DFT results

Within r2SCAN+U+rVV10, CsBaMn2I8 (P-3) is found to have a Drude plasma frequency of 0.78 eV, a v$_F$,rms of 1.31 ×10⁵ m/s, a ρ$_{0λ}$ product of 118 ×10⁻¹⁶ Ω m², a minimum plasma frequency of 0.26 eV, a largest principal plasma frequency of 0.93 eV and a ρ$_{0λ}$ along the best axis of 82.2 ×10⁻¹⁶ Ω m².

Holes in Bi1 O9 P3 (P2$_1$/c, no. 14) was studied in r2SCAN + spin-orbit coupling, where its thermopower at 300 K for a doping level of 1e+18 cm⁻³ equals 609 uV/K, its thermopower at 300 K for a doping level of 1e+19 cm⁻³ equals 411 uV/K, its thermopower at 300 K for a doping level of 1e+20 cm⁻³ equals 219 uV/K and its thermopower at 300 K for a doping level of 1e+21 cm⁻³ equals 67 uV/K.

Within GGA-PBEsol, Cl substituting for F (next to 1 Co) in BiCo2F9 (P321) (1 in 27) (remark: not the ground state) is found to have a N(E) within ~0.4 eV of E$_F$ of 0.636 states/eV per atom, a spin polarization ratio near the Fermi energy of -61.45 %, a M$_{tot}$ per cell of 23.19 Bohr magnetons and a maximum local spin moment of 3.009 Bohr magnetons.

Within r2SCAN+rVV10, Fe1 Hf1 S5 Zr1 (Pc, no. 7) is found to have a theoretical density of 4.68 g/cm3, a decomposition energy (negative if stable) of 9 meV per atom, an atomization energy per atom of 5.60 eV atom⁻¹ and a DOS at the Fermi level of 0.10 per eV per atom.